DFT results

crystal & symmetry & method & formation enthalpy [eV per atom] \\
\hline
AlAuTi₂ & I4/mmm & RPA@r2SCAN & -0.43 \\
C₁₆H₁₄Cr₂O₄Se & C2/c & r2SCAN+rVV10 & -0.22 \\
WLaSr₃N₅ & Pna2₁ & DFT (r2SCAN) & -1.21 \\
NiRh₂LaB & P4/mmm & DFT (r2SCAN) & -0.62 \\